DFT results

Calculations on BaNi2Bi2 (space group I4/mmm) with r²SCAN yield an interband ε2 (0.5 eV) of 12, an interband ε2 (0.75 eV) of 25, an interband ε2 (1 eV) of 41, an interband ε2 (1.25 eV) of 20, an interband ε2 (1.5 eV) of 13 and an interband ε2 (2 eV) of 10.
Calculations on Ba2RhPdIn4 (space group Amm2) with r²SCAN yield an interband ε2 (0.5 eV) of 52, an interband ε2 (0.75 eV) of 39, an interband ε2 (1 eV) of 32, an interband ε2 (1.25 eV) of 24, an interband ε2 (1.5 eV) of 16 and an interband ε2 (2 eV) of 14.
Calculations on Rh8SnSb2 (space group Immm) with r²SCAN yield an interband ε2 (0.5 eV) of 64, an interband ε2 (0.75 eV) of 65, an interband ε2 (1 eV) of 60, an interband ε2 (1.25 eV) of 56, an interband ε2 (1.5 eV) of 48 and an interband ε2 (2 eV) of 31.
With r²SCAN, we obtain for Ca2ScPd4Ga3 (space group P-4m2) an interband ε2 (0.5 eV) of 77, an interband ε2 (0.75 eV) of 58, an interband ε2 (1 eV) of 39, an interband ε2 (1.25 eV) of 29, an interband ε2 (1.5 eV) of 24 and an interband ε2 (2 eV) of 13.